Simulation summary

r2SCAN+U run on monoclinic SnCrMgLaO6 (space group Pc, no. 7) finished: magnetic moment = 3.0 μB/formula unit
r²SCAN run on hexagonal Ga2Co3Y (space group P6/mmm, no. 191) finished: magnetic moment = 0.00 μB/formula unit
r²SCAN run on InAlS3 (space group P61) finished: magnetic moment = 0.00 μB/formula unit
r²SCAN run on half-Heusler RhUSb finished: magnetic moment = 0.00 μB/formula unit
r2SCAN+U run on monoclinic V3Mg2O8 (space group C2/m, no. 12) finished: magnetic moment = 0.00 μB/formula unit
r2SCAN+U run on monoclinic MgTiWP3O12 (space group Cc, no. 9) finished: magnetic moment = 1.00 μB/formula unit
r2SCAN+rVV10 run on orthorhombic Pb4TeCl6 (space group Imm2, no. 44) finished: magnetic moment = 0.00 μB/formula unit
r2SCAN+rVV10 run on BaNi2Sb2 (space group C2/m) finished: magnetic moment = 0.00 μB/formula unit
r²SCAN run on orthorhombic NiCoB (space group Fmmm, no. 69) (remark: other calculations of this phase find no net moment) finished: magnetic moment = 1.47 μB/formula unit
r²SCAN run on orthorhombic LaGaO3 (space group Pnma) finished: magnetic moment = 0.00 μB/formula unit
GGA-PBEsol run on tetragonal Ga2Rh4CrCd (space group P4/mmm, no. 123) finished: magnetic moment = 0.00 μB/formula unit
r²SCAN run on orthorhombic U2BN (space group Cmcm, no. 63) finished: magnetic moment = 0.00 μB/formula unit
r2SCAN+rVV10 run on rhombohedral ScSmRb2Te4 (space group R-3m, no. 166) (remark: 4f moments left out) finished: magnetic moment = 0.00 μB/formula unit
r²SCAN run on LiCu2PS4 (space group Pmn21) finished: magnetic moment = 0.00 μB/formula unit
PBEsol+U run on EuMg6In2 (space group P4/mmm) (remark: another spin order may be lower) finished: magnetic moment = 7.11 μB/formula unit
r²SCAN run on tetragonal CoSr2O2Cl2 (space group I4/mmm, no. 139) (remark: other calculations of this phase find no net moment) finished: magnetic moment = 2.72 μB/formula unit